compound & space group & system & functional & surface electron affinity (EA) [eV] \\
\hline
Sr2CuWO6 & I4/m & (112) surface, ending in half a plane of O over O, from the bulk band edges & HSE06 & 3.47 \\
Mg2SeTe & P4/mmm & (110) surface, 14.3 Å film & PBEsol & 4.11 \\
(001) tetragonal ScKRb₂F₆ surface & - & top layer F, then 2 Rb, from the bulk band edges & HSE06 & -0.33 \\
(100) TlCs₂Br₅ surface & No. 62 & top layer half a layer of Cs, then Cs, 3 Br, 3 Br, half a layer of Cs and Tl, from the bulk band edges & HSE06 & 3.09 \\